Computed values

formula	method	remark	result
melt-quenched amorphous Si0.29B0.27Al0.25Ge0.19O1.74	r2SCAN+rVV10	a learned potential made the glass	harmonic heat capacity (500 K) 0.901 J/(g K); harmonic heat capacity (600 K) 0.959 J/(g K)
melt-quenched amorphous Zn0.66Al0.34O1.17	r2SCAN+rVV10	a learned potential made the glass	harmonic heat capacity (500 K) 0.673 J/(g K); harmonic heat capacity (600 K) 0.697 J/(g K)
melt-quenched amorphous In0.75Zn0.19Sn0.06O1.435	r2SCAN+rVV10	a learned potential made the glass	harmonic heat capacity (100 K) 0.173 J/(g K); harmonic heat capacity (150 K) 0.249 J/(g K); harmonic heat capacity (200 K) 0.307 J/(g K); harmonic heat capacity (250 K) 0.348 J/(g K); harmonic heat capacity (300 K) 0.377 J/(g K); harmonic heat capacity (400 K) 0.412 J/(g K)
amorphous In54Sn40Si6 oxide	r2SCAN+rVV10	a learned potential made the glass	harmonic heat capacity (100 K) 0.163 J/(g K); harmonic heat capacity (150 K) 0.239 J/(g K); harmonic heat capacity (200 K) 0.298 J/(g K); harmonic heat capacity (250 K) 0.342 J/(g K); harmonic heat capacity (300 K) 0.374 J/(g K); harmonic heat capacity (400 K) 0.415 J/(g K)